Formula & Symmetry & Theory & DOS at E$_F$ [per eV per atom] \\
\hline
tetragonal Al$_2$FeNiPt$_2$Ti$_2$ & P$\bar{4}$m2 & r2SCAN meta-GGA & 0.51 \\
orthorhombic Al$_4$Ca$_3$Cu & Pmmn & r2SCAN meta-GGA & 0.46 \\
ScNi4Ga & Cmmm & r2SCAN meta-GGA & 0.54 \\
tetragonal FeMo$_2$ & I4/mcm & r2SCAN meta-GGA & 1.08 \\
tetragonal Li$_4$O$_5$Ta & I4/m & r2SCAN meta-GGA & 0.21 \\
rhombohedral Al$_8$Cu$_6$Mg & R$\bar{3}$ & r2SCAN meta-GGA & 0.25 \\
tetragonal CaGe$_2$Pd$_4$ & P4$_2$/mnm & r2SCAN meta-GGA & 0.53 \\
trigonal BaBi$_2$MgZn & P3m1 & r²SCAN+rVV10 & 0.005 \\